At the r2SCAN level, SnSbTe [P-3m1] shows a density of 5.83 g/cm³, an energy above competing phases of 25 meV/atom, a cohesive energy of 2.84 eV/atom and a states at Fermi level of 0.07 per eV per atom. At the r²SCAN+U level, manganese(III) chloride [C2/c] shows a density of 3.00 g/cm³, an energy above competing phases of 79 meV/atom and a states at Fermi level of 0.06 per eV per atom. According to r2SCAN, SrAlF5 [P21] has a density of 4.11 g/cm³, an energy above competing phases of 20 meV/atom and a cohesive energy of 5.43 eV/atom. At the r²SCAN+rVV10 level, ordered Hg$_{0.3}$Zn$_{0.7}$Cl$_2$ [C2] shows a density of 3.87 g/cm³, an energy above competing phases of 28 meV/atom and a cohesive energy of 2.56 eV/atom.